DFT results

La3RhAu (Cmcm) was studied in r2SCAN, where its reflectivity (450 nm) equals 40 %, its reflectivity (550 nm) equals 50 %, its reflectivity (633 nm) equals 60 % and its reflectivity (650 nm) equals 61 %.
rhombohedral MgAg3In3 intermetallic (R-3) was studied in r2SCAN, where its ΔH_f equals -0.09 eV per atom.
Within the study of doping limits (r2SCAN, against HSE06's band edges), CsAgTe (Pmma) is found to have a p-type doping limit relative to the valence band maximum of 0.26 eV, an E_C − E_F at the n-type doping limit of 0.64 eV and a doping limit (lesser of n-type and p-type) of 0.26 eV.
TiAl (101)/β-YF3-type YF3 (001) was studied in r2SCAN+rVV10 (remark: this method failed a lab check: a work of adhesion's change between two substrates), where its ideal work of separation equals 0.89 J/m2, its work of adhesion (limited to the metal's work of cohesion) equals 0.89 J/m2 and its Young contact angle θ_Y equals 124 °.
Within r2SCAN, tetragonal Hf3Pd4Bi2Sb2 (hafnium palladium bismuth antimonide) (I-42m) is found to have a B_0 of 109 GPa.
Within MS0, Ge substituting for Sb (site 2 of 4) in In8PAs3Sb4 (Cm) (1 in 12) is found to have a calculated ε(lowest unoccupied) − ε(highest occupied) of 0.000 eV.
monoclinic RhAs4 (rhodium arsenide) (P2_1/c) was studied in r2SCAN, where its absorptive part ε_2 of the interband dielectric function averaged from 800 to 2500 nm equals 16.
Within r2SCAN, a neutral N vacancy in Zr6ON (R32) (N-rich) is found to have a formation energy without structural relaxation of 4.28 eV and a change in total magnetic moment of 0.0 μB.
Within r2SCAN, Cu2Au8Zn3 (Cmmm) is found to have a d_NN(Cu–Au) of 2.58 angstrom and a d_NN(Au–Zn) of 2.61 angstrom.
Within r2SCAN, tetragonal CaMgSb (calcium magnesium antimonide) (I4/mmm) is found to have a lowest optical-branch frequency at the BZ center (negative for an imaginary mode) of 75.06 cm^-1.
orthorhombic K2NaInP2 (potassium sodium indium phosphide) (Ibam) was studied in r2SCAN+rVV10 shifted to the HSE06 gap, where its calculated optical absorption onset relative to E_g equals 0.13 eV, its direct absorption onset at α = 10 μm⁻¹ equals 2.63 eV, its direct-transition absorption coefficient α(589 nm) equals 1.8 per μm and its ideal solar cell efficiency for a 0.5 μm thick absorber with direct absorption only equals 21.3 %.
Within r2SCAN+U, monoclinic Mg2NiO6Sb (P2_1/m) is found to have an elastic constant C44 of 56.3 GPa, an elastic constant C55 of 74.1 GPa, an elastic constant C66 of 74.1 GPa, an elastic constant C15 of 23.3 GPa, an elastic constant C25 of -7.7 GPa and an elastic constant C35 of 25.3 GPa.
orthorhombic Mn2SSe (Pmma) was studied in HSE06, where its calculated minimum direct band gap equals 2.97 eV.
Within HSE06, tetragonal Zr4Au intermetallic (I4/mmm) is found to have a calculated E_g of 0.00 eV.
Within r2SCAN+rVV10, tetragonal Ga4GeSb2Se (I-42m) is found to have a κ_lat along the a axis at room temperature from the phonon Boltzmann equation in r2SCAN of 10.18 W/mK, a κ_lat,b (300 K, BTE, r2SCAN) of 10.18 W/mK, a c-axis lattice thermal conductivity at room temperature from the Boltzmann transport equation with r2SCAN of 9.31 W/mK, a r2SCAN BTE mean free path Λ_50 at 50% thermal conductivity accumulation at room temperature of 100.0 nm, a Tr(κ_L)/3 of the isotopically pure material at room temperature (BTE, r2SCAN functional) of 10.07 W/mK and a Γ_4ph/Γ_total of heat-carrying phonons at room temperature (r2SCAN, BTE) of 11.3 %.
hexagonal Hg2INaO2 (P6_222) (at 300 K) was studied in r2SCAN, where its grain-interior phonon thermal conductivity parallel to a at 100 nm grain size equals 2.5 W/mK, its intragranular κ_lat along the b axis (grain size 100 nm) equals 2.5 W/mK and its lattice contribution to the thermal conductivity along c within one grain of size 100 nm equals 0.97 W/mK.